{"formula": "TlInS2 (thallium indium sulfide)", "sg": "P212121, No. 19", "xc": "r²SCAN+rVV10", "cell volume V (16 atoms) [Å³]": 432.8}
{"formula": "ordered In0.25Al0.75N", "sg": "Cm, No. 8", "xc": "r²SCANh", "conventional cell volume [Å³]": 184.6, "number of atoms in the cell": 16, "volume per atom [Å³]": 11.54}
{"formula": "FeCoPtNi", "sg": "Pmmm, No. 47", "xc": "PBE", "cell volume V (Z = 1) [Å³]": 50.01}
{"formula": "LiCuInAlTe4", "sg": "I-4, No. 82", "xc": "vdW-DF2", "unit cell volume (Z = 2) [Å³]": 530.7, "volume per atom [Å³]": 33.17}
{"formula": "PbSnSSe", "sg": "Cm", "xc": "PET-OMat-S (machine-learned potential)", "conventional cell volume (Z = 6) [Å³]": 665.3, "volume per atom [Å³]": 27.72}
{"formula": "BeCr12GeO21", "sg": "R3", "xc": "r²SCAN+U", "unit-cell volume (hexagonal axes) [Å³]": 2010, "number of formula units Z": 6}
{"formula": "Cs3RbAu4", "sg": "Pm-3m, No. 221", "xc": "PBEsol+D3", "cell volume V [Å³]": 306.2, "number of formula units Z": 1}
{"formula": "CsNa2H3", "sg": "Immm", "xc": "MACE-MPA-0 (machine-learned potential)", "unit cell volume (12 atoms) [Å³]": 233.9, "volume per atom [Å³]": 19.49}
{"formula": "GaAl2B2As5", "sg": "R3m, No. 160", "xc": "optB88-vdW", "unit cell volume (hexagonal axes) [Å³]": 590.2, "number of atoms in the cell": 30, "volume per atom [Å³]": 19.67}
{"formula": "Cu2GaAlO4", "sg": "C2/m, No. 12", "xc": "r²SCAN", "cell volume V [Å³]": 166.7, "number of formula units Z": 2}
{"formula": "cubic barium metastannate", "sg": "Pm-3m, No. 221", "xc": "PBEsol", "unit cell volume (Z = 1) [Å³]": 70.38}
{"formula": "YFe5O8", "sg": "F-43m, No. 216", "xc": "r²SCAN", "volume of the unit cell (Z = 4) [Å³]": 636.7}
{"formula": "LiGdOS", "sg": "P4/nmm, No. 129", "xc": "r²SCAN", "cell volume V (Z = 2) [Å³]": 128.2}
{"formula": "orthorhombic TiNiSi", "sg": "Pnma, No. 62", "xc": "PET-OMat-S (machine-learned potential)", "volume of the conventional unit cell (Z = 4) [Å³]": 158.2}
{"formula": "CaGa3AlThN6", "sg": "P1, No. 1", "xc": "PBEsol", "unit-cell volume (12 atoms) [Å³]": 159.4, "volume per atom [Å³]": 13.28}
{"formula": "Fe2CoNi", "sg": "P-6m2, No. 187", "xc": "SevenNet-0 (machine-learned potential)", "cell volume (Z = 1) [Å³]": 45.15, "volume per atom [Å³]": 11.29}